When Hf2TiNbTe2 (hafnium titanium niobium telluride) (space group P4mm, no. 99) is calculated with r2SCAN+rVV10 (remark: the magnetic order is undecided), the net moment is 1.34 μB/formula unit.
When Li2MgSnS4 (space group I-4) is calculated with r2SCAN meta-GGA, the net moment is 0.00 μB/formula unit.
When H2OI3Cl (space group P21, no. 4) is calculated with PBE+D3, the net moment is 0.00 μB/formula unit.
When MoSe2 (molybdenum selenide) (space group Pa-3, no. 205) is calculated with HSE06 hybrid DFT (remark: another spin order may be lower), the net moment is 2.02 μB/formula unit.
When C5H12MnN2O9 (space group P-1) is calculated with r2SCAN+U+rVV10, the net moment is 0.00 μB/formula unit.
When TlGeVO5 (space group C2/c) is calculated with PBE+U (remark: another spin order may be lower), the net moment is 0.98 μB/formula unit.
When PdNi2CoIn2 (space group Cmmm) is calculated with vdW-DF-C09 (remark: another spin order may be lower), the net moment is 2.66 μB/formula unit.
When HoPo (space group I4/mmm, no. 139) is calculated with PBEsol+U, the net moment is 0.00 μB/formula unit.
We ran HSE12s on Pb2CoTeO6 (space group R-3, no. 148) (remark: other calculations of this phase find no net moment) and found that its net moment is 3.0 μB/formula unit.
When intermetallic CrGa2 (space group P4/mmm, no. 123) is calculated with r2SCAN meta-GGA, the net moment is 0.00 μB/formula unit.
We ran r2SCAN meta-GGA on intermetallic V4Pd4AgAu3 (space group C2, no. 5) (remark: another spin order may be lower) and found that its net moment is 6.73 μB/formula unit.
We ran r2SCAN meta-GGA on La8Cu3O16 (lanthanum copper oxide) (space group P1, no. 1) and found that its net moment is 0.00 μB/formula unit.
When RbCrF6 (rubidium chromium fluoride) (space group R-3, no. 148) is calculated with r2SCAN+rVV10, the net moment is 1.00 μB/formula unit.
We ran r2SCAN meta-GGA on CsPtF6 (space group R-3m) and found that its net moment is 0.00 μB/formula unit.
When PdCuH (palladium copper hydride) (space group P4/mmm, no. 123) is calculated with r2SCAN meta-GGA, the net moment is 0.00 μB/formula unit.
We ran DFT (PBE) on CaCu5-type LaCo5 (space group P6/mmm, no. 191) and found that its net moment is 6.97 μB/formula unit.